Computed values

HSE06 with spin-orbit coupling where it matters, averaged at 300 K, over all directions run on CrAlP (space group I4mm) finished: mean hole mass in HSE06 = 0.69 mₑ
HSE06 with spin-orbit coupling where it matters, averaged at 300 K, over all directions run on cadmium arsenide CdAs2 (space group #98) finished: mean hole mass in HSE06 = 0.56 mₑ; vs measured: hole mass 0.094 m_e (tetragonal, single crystal, longitudinal, cyclotron resonance)
HSE06 with spin-orbit coupling where it matters, averaged at 300 K, over all directions run on bismuth rhodium sulfide BiRhS (space group #198) finished: mean hole mass in HSE06 = 0.389 mₑ
HSE06 with spin-orbit coupling where it matters, averaged at 300 K run on S1 Se2 Zr1 (space group #11), carriers: both finished: mean hole mass in HSE06 = 1.66 mₑ
HSE06 with spin-orbit coupling where it matters, averaged at 300 K, over all directions run on Ag2MgGeTe4 (space group I-4), carriers: holes finished: mean hole mass in HSE06 = 0.50 mₑ